Calculated properties

Formula; Space group; Method; Compressive thermal stress along a per unit temperature rise in a fixed cell at room temperature [MPa/K]; Thermal pressure coefficient along the b axis at room temperature [MPa/K]; c-axis thermal pressure coefficient at room temperature [MPa/K]
stannite copper cadmium tin selenide; -; r2SCAN; 1.7; 1.7; 1.6
MgB4 (magnesium tetraboride); Pnma, no. 62; r2SCAN; 1.6; 3.2; 4.5